First-principles data

r²SCAN run on AgPt6Pd3 (space group P-3m1) finished: E_hull = 17 meV/atom, cohesive energy = 4.95 eV atom⁻¹, electronic density of states at the Fermi level N(EF) = 1.46 per eV per atom, unrenormalised electronic heat capacity coefficient = 34.4 mJ/(mol K²), density = 17.31 g/cm3, DFT+SOC formation energy = -0.030 eV atom⁻¹
r²SCAN run on YInSn2 (space group I4/mmm) finished: E_hull = 51 meV/atom, cohesive energy = 3.70 eV atom⁻¹, electronic density of states at the Fermi level N(EF) = 0.37 per eV per atom, unrenormalised electronic heat capacity coefficient = 3.44 mJ/(mol K²), density = 7.20 g/cm3, DFT+SOC formation energy = -0.445 eV atom⁻¹
r²SCAN run on Zn2Pt4Rh3 (space group C2/m) finished: E_hull = 50 meV/atom, cohesive energy = 4.92 eV atom⁻¹, electronic density of states at the Fermi level N(EF) = 0.99 per eV per atom, unrenormalised electronic heat capacity coefficient = 21.06 mJ/(mol K²), density = 15.69 g/cm3, DFT+SOC formation energy = -0.249 eV atom⁻¹
r²SCAN run on TbTc2 (space group P63/mmc) finished: E_hull = 0.0 meV/atom, electronic density of states at the Fermi level N(EF) = 1.12 per eV per atom, unrenormalised electronic heat capacity coefficient = 7.89 mJ/(mol K²), density = 10.71 g/cm3
r²SCAN run on Zn2CoSc8 (space group C2/m) finished: E_hull = 28 meV/atom, cohesive energy = 3.82 eV atom⁻¹, electronic density of states at the Fermi level N(EF) = 0.56 per eV per atom, unrenormalised electronic heat capacity coefficient = 14.4 mJ/(mol K²), density = 4.00 g/cm3
r²SCAN run on Ti4Sb2N (space group Pbam) finished: E_hull = 80 meV/atom, cohesive energy = 4.98 eV atom⁻¹, electronic density of states at the Fermi level N(EF) = 0.63 per eV per atom, unrenormalised electronic heat capacity coefficient = 10.50 mJ/(mol K²), density = 6.31 g/cm3, DFT+SOC formation energy = -0.890 eV atom⁻¹
r²SCAN run on Ti5WC5 (space group C2/m) finished: E_hull = 73 meV/atom, cohesive energy = 7.13 eV atom⁻¹, electronic density of states at the Fermi level N(EF) = 0.40 per eV per atom, unrenormalised electronic heat capacity coefficient = 10.4 mJ/(mol K²), density = 6.63 g/cm3, DFT+SOC formation energy = -0.813 eV atom⁻¹
r²SCAN run on Ga3Zr6C2N (space group C2/m) finished: E_hull = 71 meV/atom, cohesive energy = 6.20 eV atom⁻¹, electronic density of states at the Fermi level N(EF) = 0.22 per eV per atom, unrenormalised electronic heat capacity coefficient = 6.4 mJ/(mol K²), density = 6.63 g/cm3
r²SCAN run on GaTi2C MAX phase (space group P63/mmc) finished: E_hull = 0.0 meV/atom, cohesive energy = 5.81 eV atom⁻¹, electronic density of states at the Fermi level N(EF) = 0.31 per eV per atom, unrenormalised electronic heat capacity coefficient = 2.96 mJ/(mol K²), density = 5.41 g/cm3
r²SCAN run on Pd14FeMn (space group P4/mmm) finished: E_hull = 10 meV/atom, cohesive energy = 4.23 eV atom⁻¹, electronic density of states at the Fermi level N(EF) = 0.87 per eV per atom, unrenormalised electronic heat capacity coefficient = 32.6 mJ/(mol K²), density = 11.24 g/cm3
r²SCAN run on SnZnRh2 (space group Fm-3m) finished: E_hull = 10 meV/atom, cohesive energy = 4.42 eV atom⁻¹, electronic density of states at the Fermi level N(EF) = 0.53 per eV per atom, unrenormalised electronic heat capacity coefficient = 5.04 mJ/(mol K²), density = 10.84 g/cm3, DFT+SOC formation energy = -0.516 eV atom⁻¹
r²SCAN run on IrAmH6 (space group R-3m) finished: E_hull = 3 meV/atom, cohesive energy = 3.33 eV atom⁻¹, electronic density of states at the Fermi level N(EF) = 0.40 per eV per atom, unrenormalised electronic heat capacity coefficient = 7.52 mJ/(mol K²), density = 10.42 g/cm3, DFT+SOC formation energy = -0.412 eV atom⁻¹
r²SCAN run on AgPt2Zr (space group P4/mmm) finished: E_hull = 75 meV/atom, cohesive energy = 5.77 eV atom⁻¹, electronic density of states at the Fermi level N(EF) = 0.27 per eV per atom, unrenormalised electronic heat capacity coefficient = 2.52 mJ/(mol K²), density = 14.2 g/cm3, DFT+SOC formation energy = -0.761 eV atom⁻¹
r²SCAN run on Pt2Ni5 (space group C2/c) finished: E_hull = 54 meV/atom, cohesive energy = 4.99 eV atom⁻¹, electronic density of states at the Fermi level N(EF) = 1.03 per eV per atom, unrenormalised electronic heat capacity coefficient = 16.94 mJ/(mol K²), density = 13.37 g/cm3, DFT+SOC formation energy = -0.038 eV atom⁻¹
r²SCAN run on InCuRhNi (space group F-43m) finished: E_hull = 110 meV/atom, cohesive energy = 4.24 eV atom⁻¹, electronic density of states at the Fermi level N(EF) = 0.24 per eV per atom, unrenormalised electronic heat capacity coefficient = 2.24 mJ/(mol K²), density = 10.18 g/cm3
r²SCAN run on La8MgAl7O24 (space group Pm-3m) finished: E_hull = 31 meV/atom, cohesive energy = 6.68 eV atom⁻¹, electronic density of states at the Fermi level N(EF) = 0.35 per eV per atom, unrenormalised electronic heat capacity coefficient = 32.8 mJ/(mol K²), density = 6.44 g/cm3
r²SCAN run on Mn12Mg2As7 (space group Pm) finished: E_hull = 60 meV/atom, cohesive energy = 3.33 eV atom⁻¹, electronic density of states at the Fermi level N(EF) = 0.39 per eV per atom, unrenormalised electronic heat capacity coefficient = 19.5 mJ/(mol K²), density = 6.08 g/cm3
r²SCAN run on PdPt8 (space group I4/mmm) finished: E_hull = 5 meV/atom, cohesive energy = 5.51 eV atom⁻¹, electronic density of states at the Fermi level N(EF) = 1.52 per eV per atom, unrenormalised electronic heat capacity coefficient = 32.22 mJ/(mol K²), density = 20.16 g/cm3, DFT+SOC formation energy = -0.014 eV atom⁻¹
r²SCAN run on AuNiBaP (space group P4/nmm) finished: E_hull = 84 meV/atom, cohesive energy = 4.17 eV atom⁻¹, electronic density of states at the Fermi level N(EF) = 0.60 per eV per atom, unrenormalised electronic heat capacity coefficient = 5.68 mJ/(mol K²), density = 8.11 g/cm3, DFT+SOC formation energy = -0.794 eV atom⁻¹
r²SCAN run on L10 TiGa (space group P4/mmm) finished: E_hull = 0.0 meV/atom, cohesive energy = 4.29 eV atom⁻¹, electronic density of states at the Fermi level N(EF) = 0.61 per eV per atom, unrenormalised electronic heat capacity coefficient = 2.88 mJ/(mol K²), density = 6.33 g/cm3
r²SCAN run on AlHfIr2 (space group P4/mmm) finished: E_hull = 40 meV/atom, cohesive energy = 7.08 eV atom⁻¹, electronic density of states at the Fermi level N(EF) = 0.33 per eV per atom, unrenormalised electronic heat capacity coefficient = 3.16 mJ/(mol K²), density = 15.98 g/cm3, DFT+SOC formation energy = -1.015 eV atom⁻¹
r²SCAN run on CaCu4Zn8 (space group I4/mmm) finished: E_hull = 12 meV/atom, cohesive energy = 2.44 eV atom⁻¹, electronic density of states at the Fermi level N(EF) = 0.34 per eV per atom, unrenormalised electronic heat capacity coefficient = 10.4 mJ/(mol K²), density = 7.27 g/cm3
r²SCAN run on PtFe2MnN (space group P4/mmm) finished: E_hull = 42 meV/atom, cohesive energy = 4.95 eV atom⁻¹, electronic density of states at the Fermi level N(EF) = 0.53 per eV per atom, unrenormalised electronic heat capacity coefficient = 6.20 mJ/(mol K²), density = 10.57 g/cm3, DFT+SOC formation energy = -0.334 eV atom⁻¹
r²SCAN run on TlLaO (space group P4/nmm) finished: E_hull = 0.0 meV/atom, cohesive energy = 5.21 eV atom⁻¹, electronic density of states at the Fermi level N(EF) = 0.43 per eV per atom, unrenormalised electronic heat capacity coefficient = 3.00 mJ/(mol K²), density = 8.30 g/cm3, DFT+SOC formation energy = -2.293 eV atom⁻¹